DFT results

Crystal	Space group	Case	Method	Remark	Result
Mn3Fe8Si5	Pm-3m	-	TM	doubtful: the average over energy may be far from the value at the Fermi level itself, and can even change the other way	mean density of states in a window of roughly ±0.4 eV centred on EF 0.609 states/eV per atom
Ti5InBi2	C2/c	-	r²SCAN+SOC	-	mean density of states in a window of roughly ±0.4 eV centred on EF 0.914 states/eV per atom
Hf6PdCu	C2/m	Ag atom occupying a Cu lattice site, 1 in every 4 substituted	HSE06 hybrid DFT	-	mean density of states in a window of roughly ±0.4 eV centred on EF 0.724 states/eV per atom
cubic BaFeO3	Pm-3m	-	DFT (PBEsol)	-	mean density of states in a window of roughly ±0.4 eV centred on EF 0.252 states/eV per atom; spin polarisation of the electronic states near the Fermi level -23.15 %; highest spin magnetic moment among all atomic sites 2.778 μ_B
Ta5MoCN5	P3m1	-	r²SCAN+SOC	-	mean density of states in a window of roughly ±0.4 eV centred on EF 0.236 states/eV per atom
MgIrZn2	I4/mmm	Ru atom occupying an Ir lattice site, 1 in every 9 substituted	HISS	-	mean density of states in a window of roughly ±0.4 eV centred on EF 0.275 states/eV per atom
Ba2Mg6Si2Ge	Ima2	-	HSEsol	-	mean density of states in a window of roughly ±0.4 eV centred on EF 0.312 states/eV per atom
Ca2CdAg	P4/mmm	-	MS-B86bl	-	mean density of states in a window of roughly ±0.4 eV centred on EF 0.686 states/eV per atom